DFT results

| Crystal | Symmetry | Theory | Result |
|---|---|---|---|
| Ga7Ge2 | C2/m | r²SCAN | cell volume V (Z = 4) 743.4 Å³; volume per atom 20.65 Å³ |
| CsCuZn2Te3 | P42/mmc | r2SCAN+rVV10 | cell volume V 419.6 Å³; number of formula units Z 2; volume per atom 29.97 Å³ |
| LaNi5Si2 | Immm | r²SCAN | cell volume V 221.8 Å³; number of formula units Z 2; volume per atom 13.86 Å³ |
| TaNb3N4 | Cm | r²SCAN | cell volume V 173.6 Å³; number of formula units Z 2 |
| BaPd8As4 | I4/m | r²SCAN | cell volume V 485.9 Å³; number of atoms in the cell 26 |
| AgHg2GaSe4 | Ama2 | PET-OMat-S (machine-learned potential) | cell volume V 903.3 Å³; number of formula units Z 4 |
| NdNi4Si | Cmmm | SevenNet-l3i5 (machine-learned potential) | cell volume V 170.0 Å³; number of formula units Z 2 |
| Cu2CdZrS2Se2 | Fmm2 | HISS | cell volume V (32 atoms) 738.1 Å³; volume per atom 23.07 Å³ |
| Pd2AgSn2 | P-3m1 | r²SCAN | cell volume V (5 atoms) 98.35 Å³ |
| Y3In2Al3N8 | Cm | SevenNet-0 (machine-learned potential) | cell volume V (32 atoms) 387.9 Å³ |
| HfTa2Nb2W12Os2 | R-3m | r²SCAN | cell volume V (hexagonal axes, Z = 3) 929.1 Å³ |
| NaAgRe2O8 | I-4 | PBEsol | cell volume V 327.4 Å³; number of atoms in the cell 24 |
| Tl3VO4 (thallium(I) orthovanadate) | Imm2 | r2SCAN+rVV10 | cell volume V 301.8 Å³; number of formula units Z 2 |
| PbBiSe2F | Pnma | r2SCAN+rVV10 | cell volume V (20 atoms) 524.4 Å³ |
| YTaO4 (yttrium orthotantalate) | P-4m2 | PBE | cell volume V 70.14 Å³; number of atoms in the cell 6 |
| GdPdSn | Pnma | PBE+U | cell volume V 274.9 Å³; number of atoms in the cell 12 |
| La5Te | P4/mmm | PET-OMat-S (machine-learned potential) | cell volume V 214.0 Å³; number of atoms in the cell 6 |
| K2Na2VMo3O12 | Fmmm | r²SCAN | cell volume V (Z = 4) 920.0 Å³ |
| PtNi2 | Cmmm | MACE-MPA-0 (machine-learned potential) | cell volume V 151.7 Å³; number of atoms in the cell 12 |
| hexagonal close-packed magnesium metal | - | MACE-MPA-0 (machine-learned potential) | cell volume V (2 atoms) 45.51 Å³; volume per atom 22.76 Å³ |
| Hf2FePtSb2 | I-42d | PET-OMat-S (machine-learned potential) | cell volume V 483.3 Å³; number of formula units Z 4; volume per atom 20.14 Å³ |
| B2 YRh | Pm-3m | B3LYP | cell volume V (Z = 1) 41.16 Å³; volume per atom 20.58 Å³ |
| Hf4InC2Sb | P-6m2 | SevenNet-l3i5 (machine-learned potential) | cell volume V 142.0 Å³; number of formula units Z 1 |
| La3CoSb | Pm-3m | r2SCAN-L | cell volume V (Z = 1) 148.1 Å³; volume per atom 29.61 Å³ |